[PET-OMAD-S (machine-learned potential)] ZrTi7Si8 (Pmmm, #47): unit cell volume = 232.6 Å³, number of atoms in the cell = 16
[r²SCAN] MgPd8Te2 (P-1, #2): volume of the conventional unit cell = 186.7 Å³, number of formula units Z = 1
[MACE-MPA-0 (machine-learned potential)] GeSiO4 (P21/c, #14): cell volume = 106.4 Å³, number of formula units Z = 2
[r2SCAN+U] beta-Co2As2O7: cell volume V = 262.9 Å³, number of atoms in the cell = 22
[r2SCAN+rVV10] Bi2AlO5 (P1, #1): conventional cell volume = 414.4 Å³, number of formula units Z = 4
[HSE] double perovskite Ba2CaWO6 (Fm-3m, #225): unit-cell volume = 592.0 Å³, number of formula units Z = 4
[PBE+D3(BJ)] Zr3Se2Te4 (P3m1, #156): volume of the conventional unit cell (Z = 1) = 243.6 Å³
[r²SCAN] Pt2CoAl2 (I4/mmm, #139): cell volume V (10 atoms) = 142.6 Å³, volume per atom = 14.26 Å³
[r²SCAN] LiCuS (P42/mmc, #131): unit cell volume = 85.80 Å³, number of atoms in the cell = 6, volume per atom = 14.30 Å³
[r²SCAN] Pb2SeTe (Imma, #74): unit cell volume = 1031 Å³, number of formula units Z = 8
[r2SCAN+rVV10] Zn4Te3S (P-43m): unit cell volume = 206.8 Å³, number of formula units Z = 1, volume per atom = 25.84 Å³
[r2SCAN+rVV10] Cs2HgPtCl6 (I4/mmm, #139): unit cell volume (20 atoms) = 588.6 Å³, volume per atom = 29.43 Å³
[r²SCAN] InSe (I4/mcm): unit cell volume (16 atoms) = 453.1 Å³
[GGA-PBEsol] SnSi7 (Amm2, #38): unit cell volume = 345.9 Å³, number of formula units Z = 2
[rigid-ion Morse (force field)] quartz-type GeO2: unit cell volume = 149.6 Å³, number of formula units Z = 3, volume per atom = 16.62 Å³
[rMS-RPBEl] Cs2Rb2AuIBr2 (Cmmm, #65): unit cell volume = 890.3 Å³, number of atoms in the cell = 16
[PET-OMAD-S (machine-learned potential)] Ta3Mo4 (R-3m, #166): unit cell volume (hexagonal axes) = 340.2 Å³, number of atoms in the cell = 21
[GGA-PBEsol] MnGeO4 (I41md, #109): unit-cell volume = 222.2 Å³, number of formula units Z = 4
[r2SCANh] KLiSn2Te3 (P63/mmc, #194): cell volume (14 atoms) = 459.2 Å³
[PET-OMat-S (machine-learned potential)] Mn2Ag5Ga (P2/m): unit cell volume = 272.6 Å³, number of atoms in the cell = 16
[r²SCAN] TaNbRu2Ir4 (Pmm2, #25): unit cell volume = 118.1 Å³, number of formula units Z = 1
[GGA-PBEsol] SrTa2O6 (C2/m, #12): volume of the conventional unit cell (Z = 2) = 262.2 Å³
[r2SCAN+rVV10] Sr2N (P-3m1): unit-cell volume = 88.08 Å³, number of formula units Z = 1
[r2SCAN+rVV10] CsSiN2H (Immm): conventional cell volume = 334.8 Å³, number of formula units Z = 4
[GGA-PBEsol] Au2ZnGa3 (P42/mcm, #132): volume of the unit cell = 222.4 Å³, number of formula units Z = 2, volume per atom = 18.53 Å³
[r2SCAN+U] Ni7O8 (P21/m): unit cell volume = 283.5 Å³, number of atoms in the cell = 30
[GGA-PBEsol] AgAl3 (P4/mmm, #123): cell volume V = 65.18 Å³, number of formula units Z = 1
[r²SCAN] Co2Pt3Ni (P-3m1, #164): conventional cell volume (12 atoms) = 160.2 Å³
[PET-OMAD-S (machine-learned potential)] Pd4MgAl3 (Im-3m, #229): volume of the conventional unit cell = 229.4 Å³, number of formula units Z = 2
[r²SCAN] V3Mo2Cr (Cmmm, #65): cell volume (Z = 4) = 331.7 Å³
[r²SCAN] La6Ir4Pd (I-42m): unit-cell volume = 565.8 Å³, number of atoms in the cell = 22
[DFT-LDA] CsCl (Pm-3m, #221): cell volume (Z = 1) = 62.46 Å³, volume per atom = 31.23 Å³